{"compound": "TlGaSTe", "space_group": "P3m1", "system": "+2% (0001) biaxial strain", "method": "r2SCAN+D3(BJ)", "V/N [Å³/atom]": 29.6}